Simulation summary

r2SCAN gives Sc3TcC4 [Immm] a volume of the unit cell of 186.1 Å³ and a number of atoms in the cell of 16.
PBEsol predicts that monoclinic In2Ga2P2AsSb [C2] has a volume of the unit cell of 404.8 Å³ and a number of formula units Z of 2.
PBEsol predicts that triclinic Nb5V3Au4 [P1] has a volume of the unit cell (Z = 1) of 195.4 Å³.
HSEsol predicts that trigonal Cs2RbI3 [P-3m1] has a volume of the unit cell (Z = 1) of 268.8 Å³ and a volume per atom of 44.80 Å³.
MACE-MPA-0 (machine-learned potential) predicts that hexagonal ordered RbGaSi0.5Ge0.5 [P-6m2] has a volume of the unit cell (6 atoms) of 179.5 Å³.
r2SCAN+U predicts that orthorhombic Mn3O4F [Cmcm] has a volume of the unit cell of 383.0 Å³ and a number of atoms in the cell of 32.
r2SCAN gives hexagonal Sn6PdSe2 [P-62m] a volume of the unit cell (Z = 1) of 230.4 Å³.
PBEsol predicts that Co3Al [P-6m2] has a volume of the unit cell (Z = 1) of 44.33 Å³.
PW91 predicts that B2 GaRu [Pm-3m] has a volume of the unit cell of 27.88 Å³ and a number of formula units Z of 1.
r2SCAN gives Ag2CdGeS4 [Pmn21] a volume of the unit cell of 367.8 Å³, a number of formula units Z of 2 and a volume per atom of 22.99 Å³.
r2SCAN predicts that triclinic ScAlTiO5 [P-1] has a volume of the unit cell of 364.2 Å³ and a number of atoms in the cell of 32.
r2SCAN+rVV10 gives orthorhombic Cs3Br2F [Cmcm] a volume of the unit cell of 931.7 Å³ and a number of atoms in the cell of 24.